Simulation summary

Compound & Space group & Theory & Result \\
\hline
Bi$_3$EuO$_4$Br$_4$ & P4mm & r2SCAN+rVV10 & states at Fermi level with spin-orbit coupling 0.24 per eV per atom \\
defect chalcopyrite ZnIn$_2$Se$_4$ (100)/cubic BaZrO$_3$ (100) interface & - & r2SCAN+rVV10 & work of separation 0.300 J/m²; shortest distance across 3.00 Å; interface dipole 0.994 eV \\